SrZr0.25Sn0.75O3/Ba0.5Pb0.5ZrO3 heterojunction (substrate: Ba0.5Pb0.5ZrO3(001))
functional: a dielectric-dependent hybrid with spin–orbit coupling
E_v(SrZr0.25Sn0.75O3) - E_v(Ba0.5Pb0.5ZrO3): -0.979 eV
calculated bandgap of SrZr0.25Sn0.75O3: 4.928 eV
calculated bandgap of Ba0.5Pb0.5ZrO3: 4.388 eV

Nb3Au2 [I4/mmm], absolute temperature 300 K
functional: r2SCAN
remark: metallic, and in good metals electrons carry most of the heat; the lattice part leaves out scattering by electrons, so may be too high
electronic contribution to the thermal conductivity at 300 K (Wiedemann–Franz law): 26 W/mK
phonon thermal conductivity: 6.1 W/mK
isotope-pure lattice thermal conductivity (LTC): 6.1 W/mK
lattice thermal conductivity at a grain size of 100 nm: 3.9 W/mK
lattice heat diffusivity: 2.7 mm²/s
volumetric heat capacity at constant volume: 2.24 MJ/(m³ K)
heat-capacity-weighted anharmonic linewidth (% of frequency): 0.91